Computed values

At the r2SCAN+U shifted to the HSE06 gap level, CNa2O7SiV in P2_1/m, No. 11 shows a refractive index along the b axis at 589 nm of 1.69, a n(589 nm) at 33° from c of 1.74 and a refractive index at 589 nm for light polarized at 35° to a of 1.76.
At the r2SCAN shifted to the HSE06 gap level, K2Zn(SO4)2·6H2O in P21/c shows a RI (589 nm, ⊥ bc plane) of 1.51, a refractive index along the b axis at 589 nm of 1.51 and a refractive index nc at 589 nm of 1.52. Experiment gives it a refractive index of 1.4775 (at 589 nm, least principal value, 298 K).
According to r2SCAN shifted to the HSE06 gap, strontium gallate in I-42d, No. 122 has an ordinary-ray index of refraction at a wavelength of 589 nm of 1.82 and a refractive index nc at 589 nm of 1.83.
According to r2SCAN+U shifted to the HSE06 gap, MoO6Sc2V in R3, No. 146 has an ordinary-ray index of refraction at a wavelength of 589 nm of 2.30 and a refractive index nc at 589 nm of 2.25.